With DFT (PBEsol), we obtain for In4Pt3 (space group Cmmm) a conventional cell volume of 267.5 Å³ and a number of formula units Z of 2.
Calculations on AuPt (space group P6_3/mmc) with DFT (PBEsol) yield a volume of the conventional unit cell of 63.90 Å³ and a number of formula units Z of 2.
With DFT (r2SCAN), we obtain for Sc7Y (space group Immm) a cell volume V (16 atoms) of 417.0 Å³.
Calculations on AgBaCuSiTe4 (space group P3_1) with DFT (r2SCAN) yield a unit cell volume (24 atoms) of 764.4 Å³.
With DFT (r2SCAN), we obtain for Mg5BeNiO8 (space group Immm) a cell volume (Z = 2) of 274.4 Å³.
Calculations on Nb4Rh5V (space group P4/mmm) with DFT (r2SCAN) yield a conventional cell volume of 152.1 Å³, a number of atoms in the cell of 10 and a volume per atom of 15.21 Å³.
With PET-OMat-S (machine-learned potential), we obtain for Co2In3Ni (space group P4/mmm) a conventional cell volume of 92.44 Å³, a number of formula units Z of 1 and a volume per atom of 15.41 Å³.
With DFT (r2SCAN), we obtain for CrGe24Ta11 (space group C222) a volume of the conventional unit cell of 1148 Å³ and a number of atoms in the cell of 72.
Calculations on NiTiV3Zn (space group I4/mmm) with r2SCAN+rVV10 yield a conventional cell volume of 316.7 Å³ and a number of atoms in the cell of 24.
With EAM (force field), we obtain for Co2AgPd (space group P-6m2) a unit cell volume (Z = 3) of 164.7 Å³ and a volume per atom of 13.72 Å³.
With r2SCAN+rVV10, we obtain for NaO6Ti2Tm (space group Pmn2_1) a unit-cell volume of 213.8 Å³, a number of atoms in the cell of 20 and a volume per atom of 10.69 Å³.
Calculations on double perovskite Ba2NaO6Re with DFT (r2SCAN) yield a unit-cell volume of 571.2 Å³ and a number of formula units Z of 4.
Calculations on tin selenide (space group P3m1) with rVV10 (remark: doubtful: it relaxed to a cell whose proportions differ from the given one's by over 8%) yield a cell volume of 62.40 Å³, a number of atoms in the cell of 2 and a volume per atom of 31.20 Å³.
With DFT (LDA), we obtain for PZT 50/50 (space group P4mm) a cell volume of 130.0 Å³ and a number of atoms in the cell of 10.
With MACE-MPA-0 (machine-learned potential), we obtain for Al8CoNi3 (space group C2/m) a volume of the conventional unit cell (24 atoms) of 364.0 Å³.
With r2SCAN+rVV10, we obtain for Hf2MoSe3Te3 (space group P3m1) a volume of the unit cell of 235.3 Å³ and a number of atoms in the cell of 9.
Calculations on Cs2F6KMn (space group Fm-3m) with DFT (LDA) yield a unit-cell volume of 677.2 Å³ and a number of atoms in the cell of 40.
Calculations on As6Ba2Cu7O24 (space group P-1) with DFT (r2SCAN) yield a unit cell volume of 502.3 Å³ and a number of atoms in the cell of 39.
Calculations on La3Ti4O12 (space group Im-3) with DFT (r2SCAN) yield a unit cell volume (38 atoms) of 474.2 Å³ and a volume per atom of 12.48 Å³.
Calculations on Zr6ReBi2 (space group P-62m) with DFT (r2SCAN) yield a cell volume of 205.3 Å³ and a number of formula units Z of 1.
With DFT (r2SCAN), we obtain for cesium sodium hexacyanocobaltate(III) (space group P2_1/c) a unit cell volume (Z = 2) of 618.9 Å³.
Calculations on EuAg2Ga2 (space group I4/mmm) with DFT (PBEsol) yield a unit cell volume (Z = 2) of 200.9 Å³.
With DFT (r2SCAN), we obtain for NiRh3Ti8 (space group P4/mmm) a unit cell volume of 180.2 Å³ and a number of formula units Z of 1.
With PET-OMAD-S (machine-learned potential), we obtain for AuIn4Ni (space group P4/mmm) a unit cell volume (6 atoms) of 126.8 Å³.